GaP, -3% biaxial strain in the (111) plane
functional: DFT-PBEsol
calculated band gap: 1.1 eV
observed: unstrained GaP (F-43m): band gap 2.35 eV

stibioclaudetite (AsO3Sb)
functional: hybrid DFT (HSE06)
calculated band gap: 4.5 eV

olivine-type Ca2S4Sn
functional: hybrid DFT (HSE06)
calculated band gap: 3.4 eV
observed: Ca2S4Sn (orthorhombic): band gap 2.32 eV

In3P2Sb (I-4m2), on the lattice of In3P2As
functional: hybrid DFT (HSE06)
calculated band gap: 1.0 eV

trigonal I8LiNb3 (P3m1)
functional: hybrid DFT (HSE06)
calculated band gap: 1.4 eV

hexagonal MgO2Zn (P-6m2)
functional: HSE06@PBE
calculated band gap: 3.0 eV
observed: Mg0.5Zn0.5O (alloy): band gap 4.5 eV (film)

LiSmS2 (R-3m)
functional: hybrid DFT (HSE06)
remark: 4f levels left out
calculated band gap: 2.6 eV

Ba3WO5Cl2 (Imm2)
functional: r2SCAN+rVV10
calculated band gap: 3.8 eV